Calculated properties

Sc3RhGa2 in No. 123 by PET-OMAD-S (machine-learned potential) => conventional cell volume (Z = 1) 104.9 Å³
GaAlPSe in No. 160 by optB86b-vdW => conventional cell volume (hexagonal axes) 545.5 Å³, number of formula units Z 6, volume per atom 22.73 Å³
In7As3Sb4 in No. 160 by r2SCAN => conventional cell volume (hexagonal axes) 1356 Å³, number of formula units Z 3
Ti3Re2Cd in P4/mmm by r2SCAN => conventional cell volume 97.74 Å³, number of formula units Z 1, volume per atom 16.29 Å³
Ca2Co3Fe2O10 in P1 by r2SCAN => conventional cell volume 190.4 Å³, number of atoms in the cell 17
LiMo3Te3 in No. 176 by r2SCAN => conventional cell volume 370.0 Å³, number of formula units Z 2
IrSi in No. 14 by r2SCAN => conventional cell volume (Z = 4) 110.3 Å³, volume per atom 13.79 Å³
Ba2Zr3Ir7Pt2Al5 in No. 38 by r2SCAN => conventional cell volume (Z = 4) 1392 Å³
CaPb in P4/mmm by PET-OMAD-S (machine-learned potential) => conventional cell volume (Z = 1) 57.32 Å³, volume per atom 28.66 Å³
In4NAs3 in Pmm2 by r²SCAN+D3(BJ)-ATM => conventional cell volume 194.9 Å³, number of formula units Z 1
Rb2LiDyBr6 in Fm-3m by PBE => conventional cell volume (Z = 4) 1364 Å³, volume per atom 34.11 Å³
ordered SrTi0.5Zr0.5O3 in No. 123 by PBEsol => conventional cell volume (10 atoms) 129.7 Å³
HfTiSnSe2S4 in Cm by HSE06+D3 => conventional cell volume (18 atoms) 417.4 Å³
Li2TlPBr6 in No. 148 by optPBE-vdW => conventional cell volume (hexagonal axes, 30 atoms) 915.8 Å³
Au4CuAl5 in No. 187 by LDA => conventional cell volume 156.0 Å³, number of formula units Z 1, volume per atom 15.60 Å³
Cd4Se3Te in No. 8 by PBEsol => conventional cell volume 474.8 Å³, number of formula units Z 2